DFT results

Formula; Space group; Method; Pressure coefficient of the band gap dE_g/dP [meV/GPa]; Calculated bandgap volume deformation potential αV [eV]; Calculated aV (lowest direct gap) [eV]; Bulk modulus of elasticity [GPa]; measured
AlGaN2; I-42d, #122; r2SCAN; 38.2; -7.79; -7.79; 204; Al0.5Ga0.5N (alloy, P63mc): pressure slope of the gap = 40 meV/GPa